First-principles data

* AlScIn2N4 (space group P2/m): r²SCAN direction-averaged hole mass m$_{h}$ (harmonic mean) 0.467 m0
* BeCN$_{2}$ (space group I$\bar{4}$2d, No. 122): GLLB-SC (remark: doubtful: the differences between the cells may be largely numerical noise or rounding) direction-averaged hole mass m$_{h}$ (harmonic mean) 1.928 m0
* CdP2 (space group Pna21), at 1 GPa: r²SCAN direction-averaged hole mass m$_{h}$ (harmonic mean) 0.554 m0
* B-Ta2O5 (space group C2/c), -1% biaxial strain in the (100) plane: BEEF-vdW direction-averaged hole mass m$_{h}$ (harmonic mean) 3.999 m0